Computed values

Task: estimate the r²SCAN result for Ti2SnO6 (P321).
Answer: unit-cell volume 290.8 Å³ and number of formula units Z 3

Q: What does r²SCAN give for Al4GaP4As (Imm2, No. 44)?
A: The unit-cell volume is 418.9 Å³ and the number of atoms in the cell is 20.

Task: estimate the PET-OMAD-S+D3(BJ) (machine-learned potential) result for Mg3ZnO4 (C2/m, No. 12).
Answer: unit-cell volume 147.8 Å³ and number of formula units Z 2

Task: estimate the MS1 result for Ag2PtPd (P4/mmm).
Answer: unit-cell volume (4 atoms) 62.93 Å³

Task: estimate the LDA result for HgInI (F-43m, No. 216).
Answer: unit-cell volume (Z = 4) 420.0 Å³

Q: What does r²SCAN give for Y3O4 (R-3m, No. 166)?
A: The unit-cell volume (hexagonal axes, 21 atoms) is 289.8 Å³.

Task: estimate the MACE-MPA-0+D3(BJ) (machine-learned potential) result for MgCd3Te3Se (R3m, No. 160).
Answer: unit-cell volume (hexagonal axes, 24 atoms) 788.4 Å³ and volume per atom 32.85 Å³

Task: estimate the GGA-PBE result for AuPdSn2 (P-31m).
Answer: unit-cell volume 270.3 Å³, number of formula units Z 3 and volume per atom 22.52 Å³

Q: What does GGA-PBE give for Zr2AlRu3 (P-3m1, No. 164)?
A: The unit-cell volume (6 atoms) is 97.73 Å³ and the volume per atom is 16.29 Å³.

Q: What does HSE give for NbCoCu4 (F-43m)?
A: The unit-cell volume (24 atoms) is 297.6 Å³.

Q: What does r²SCAN give for Hf10Ga3Pb2C6 (P-6m2, No. 187)?
A: The unit-cell volume is 350.1 Å³ and the number of formula units Z is 1.

Task: estimate the PET-OMAD-S (machine-learned potential) result for tetragonal lanthanum oxide chloride.
Answer: unit-cell volume 118.0 Å³ and number of atoms in the cell 6

Task: estimate the r²SCAN result for SrLi2SiTe4 (I222).
Answer: unit-cell volume (Z = 2) 484.4 Å³ and volume per atom 30.28 Å³

Task: estimate the r2SCAN+rVV10 result for copper niobium sulfide (Fmm2, No. 42).
Answer: unit-cell volume (32 atoms) 620.5 Å³

Task: estimate the r²SCAN result for InGa7N8 (Cm, No. 8).
Answer: unit-cell volume 380.8 Å³, number of formula units Z 2 and volume per atom 11.90 Å³

Q: What does GGA-PBEsol give for L12 TiCo3 (Pm-3m, No. 221)?
A: The unit-cell volume (4 atoms) is 44.87 Å³.

Q: What does GGA-PBE give for KCuO (F-43m, No. 216)?
A: The unit-cell volume (Z = 4) is 200.9 Å³.

Task: estimate the r²SCAN result for Sc5Bi4Se (I4/m, No. 87).
Answer: unit-cell volume (Z = 2) 517.1 Å³

Task: estimate the r2SCAN+rVV10 result for ZrTeS (P213).
Answer: unit-cell volume (Z = 4) 304.7 Å³ and volume per atom 25.39 Å³

Q: What does revPBE+D3 give for BT4 (Pmmn, No. 59)?
A: The unit-cell volume (Z = 2) is 350.0 Å³.

Task: estimate the r²SCAN result for Ba2Ir3O9 (I23).
Answer: unit-cell volume 845.0 Å³ and number of atoms in the cell 56

Task: estimate the GGA-PBE result for PbTi2HfO6 (R32, No. 155).
Answer: unit-cell volume (hexagonal axes) 362.8 Å³ and number of formula units Z 3

Task: estimate the PET-OMAD-S (machine-learned potential) result for LiZnPTe4 (I-4, No. 82).
Answer: unit-cell volume 427.7 Å³, number of atoms in the cell 14 and volume per atom 30.55 Å³

Q: What does r2SCAN+rVV10 give for Ba2BiO3I (P2_1, No. 4)?
A: The unit-cell volume (Z = 2) is 340.3 Å³ and the volume per atom is 24.31 Å³.

Task: estimate the PET-OMAD-S (machine-learned potential) result for SnGe2SSe2 (P3m1, No. 156).
Answer: unit-cell volume 135.2 Å³, number of formula units Z 1 and volume per atom 22.54 Å³

Q: What does GGA-PBEsol give for MgZn4S3Se2 (R3m, No. 160)?
A: The unit-cell volume (hexagonal axes) is 633.1 Å³, the number of atoms in the cell is 30 and the volume per atom is 21.10 Å³.

Q: What does r2SCAN+rVV10 give for BiTeS (C2/m, No. 12)?
A: The unit-cell volume (Z = 4) is 364.7 Å³.

Task: estimate the GFN1-xTB (tight binding) result for BAl6P6As (R3m).
Answer: unit-cell volume (hexagonal axes, Z = 3) 845.8 Å³

Q: What does r2SCAN+rVV10 give for orthorhombic diantimony triselenide?
A: The unit-cell volume is 556.2 Å³, the number of formula units Z is 4 and the volume per atom is 27.81 Å³.

Q: What does r²SCAN give for Ni5Ag3ZnIn9Sn2 (P3m1, No. 156)?
A: The unit-cell volume (20 atoms) is 376.4 Å³ and the volume per atom is 18.82 Å³.

Q: What does GGA-PBEsol give for SnGe2 (I-4m2, No. 119)?
A: The unit-cell volume is 319.9 Å³ and the number of formula units Z is 4.

Task: estimate the r2SCAN+rVV10 result for C2H5N3S2 (P2_1, No. 4).
Answer: unit-cell volume 519.4 Å³ and number of atoms in the cell 48